r2SCAN run on CsZn2HP2O8 (#64) finished: hole mass (along a) = 4.3 m_e, hole mass (along c) = 8.5 m_e, hole mass (along b) = 14 m_e
r2SCAN+U run on FeO(SO4) (#15) finished: elastic constant (C46) = -3.2 GPa
HSE06 run on Sr3H5At (#63) finished: computed band gap = 3.22 eV
r2SCAN+U run on ZnCoGeO4 (#91), calculated at 300 K finished: cubic forces at classical thermal displacements percent of harmonic = 14, four phonon percent of heat carrying phonons scattering = 4, tunnelling percent of conductivity = 3
r2SCAN run on Sc4Ni2Pd (#166) finished: electrons per atom (filled shells, Sc 3d) = 1.9, band centre from the Fermi level (filled shells, Sc 3d) = -1.92 eV, electrons per atom (filled shells, Ni 3d) = 8.9, band centre from the Fermi level (filled shells, Ni 3d) = -2.21 eV, electrons per atom (filled shells, Pd 4d) = 9.2, band centre from the Fermi level (filled shells, Pd 4d) = -4.03 eV
vdW-DF3-opt1 run on eta-AuSn4 (#68), under +1.5% shear between [010] and [001] finished: computed band gap = 0.00 eV
r2SCAN+rVV10 run on La3YBi2 (P-4m2) finished: electrons per atom (filled shells, La 5d) = 2.2, band centre from the Fermi level (filled shells, La 5d) = -1.57 eV, electrons per atom (filled shells, La 4f) = 0.1, band centre from the Fermi level (filled shells, La 4f) = -1.38 eV, electrons per atom (filled shells, Y 4d) = 2.0, band centre from the Fermi level (filled shells, Y 4d) = -1.25 eV
r2SCAN+rVV10 run on NaCa2PuTe4 (#10) finished: energy above hull = 26 meV/atom, cohesive energy = 4.03 eV/atom, density = 5.57 g/cm³, formation energy with spin-orbit coupling = -1.603 eV/atom
r2SCAN run on La4AgAu3 (#25) finished: volume = 28.0 Å³/atom
HSE06 run on Sr2ScO3H (#107) finished: computed smallest direct gap = 5.716 eV
HSE06+SOC run on KH (#225), electron transport finished: Seebeck coefficient at 600 K (doping 1e+18 per cm³) = -626 μV/K, Seebeck coefficient at 600 K (doping 1e+19 per cm³) = -428 μV/K, Seebeck coefficient at 600 K (doping 1e+20 per cm³) = -236 μV/K, Seebeck coefficient at 600 K (doping 1e+21 per cm³) = -81 μV/K
HSE06 run on Li(NH3)2NH2 (#20) finished: computed least direct gap = 4.48 eV, computed band gap with spin-orbit coupling = 4.19 eV
r2SCAN+rVV10 run on Na2HgO2(001) (I4/mmm)/Cu2MgSiSe4(110) (Pmn2_1) junction finished: work of separation = 0.53 J/m², shortest distance across = 1.91 Å, interface dipole = -1.90 eV
r2SCAN run on SrNbO2N (#108) finished: electron density of states mass = 1.2 m_e, effective density of conduction states at 300 K = 3.3e+19 per cm³, distance to the next conduction band = 1.34 eV, hole mass = 0.57 m_e, hole density of states mass = 5.9 m_e, effective density of valence states at 300 K = 3.6e+20 per cm³
rev-vdW-DF2 run on GeIBr2 (C2/m) finished: hole mass (harmonic mean over directions) = 2.416 m_e
PBEsol run on In2GaAl2P5 (#119) finished: static dielectric constant = 12.3